{"compound": "(100) La4Rh6O19 surface", "space_group": "I23", "method": "r2SCAN", "specific surface energy [J/m2]": 1.32}
{"compound": "MnNbCo4", "space_group": "F-43m", "method": "vdW-DF2", "magnetic moment [Bohr magnetons per atom]": 1.26}
{"compound": "Ac2RhCl", "space_group": "R-3m", "method": "r²SCAN+rVV10", "average volume of actinium atoms by Bader partitioning [Å³]": 29.3, "average volume of rhodium atoms by Bader partitioning [Å³]": 33.3, "average volume of chlorine atoms by Bader partitioning [Å³]": 33.2}
{"compound": "RbHS3", "space_group": "P21", "method": "r²SCAN+rVV10", "electron band mass [m_0]": 2.90}
{"compound": "ZnIn2TeSe3", "space_group": "P1", "system": "F on Te's site", "method": "r²SCAN+rVV10 with HSE06 band edges", "transition level (+/-) above E_v [eV]": 1.03, "transition level (+/-) below E_c [eV]": 0.63}
{"compound": "C12H8Ca2O6", "space_group": "P21/c", "method": "r²SCAN+rVV10", "energy above the convex hull [meV/atom]": 125, "cohesive energy per atom [eV per atom]": 5.59, "density [g/cm³]": 1.97}
{"compound": "Ag5Zn", "space_group": "R32", "method": "r2SCAN", "ΔE_f [eV per atom]": 0.00}
{"compound": "Y9Al3N2", "space_group": "P-3m1", "method": "r2SCAN", "Drude plasma energy ħΩ_p [eV]": 2.31, "rms band velocity at the Fermi level [×10⁵ m/s]": 2.57, "interconnect figure of merit ρλ [×10⁻¹⁶ Ω m²]": 26.0, "lowest plasma frequency ω_p [eV]": 2.13, "maximum plasma energy ħω_p [eV]": 2.39, "best-axis ρλ [×10⁻¹⁶ Ω m²]": 24.4}
{"compound": "C15H11NO2S6", "space_group": "P-1", "method": "r²SCAN+rVV10", "average volume of carbon atoms by Bader partitioning [Å³]": 9.5, "average volume of hydrogen atoms by Bader partitioning [Å³]": 6.2, "average volume of oxygen atoms by Bader partitioning [Å³]": 14.6, "average volume of nitrogen atoms by Bader partitioning [Å³]": 16.0, "average volume of sulfur atoms by Bader partitioning [Å³]": 25.4}
{"compound": "TaW2Si6", "space_group": "C222", "method": "r2SCAN", "average volume of tantalum atoms by Bader partitioning [Å³]": 13.2, "average volume of tungsten atoms by Bader partitioning [Å³]": 15.2, "average volume of silicon atoms by Bader partitioning [Å³]": 13.2}
{"compound": "Y2Pd6Si", "space_group": "R-3m", "method": "r2SCAN", "mean Bader charge on yttrium atoms [e]": 1.81, "mean Bader charge on palladium atoms [e]": -0.76, "mean Bader charge on silicon atoms [e]": 0.95}
{"compound": "CaCo3Ga2", "space_group": "P6/mmm", "method": "r2SCAN", "Fermi-level density of states [per eV per atom]": 0.46}